- Mg2InSbO6 (#146): r2SCAN meta-GGA phonon thermal conductivity κ_ph in the direction where it is highest, from the Boltzmann equation with r2SCAN at 300 K 12.32 W/(m·K)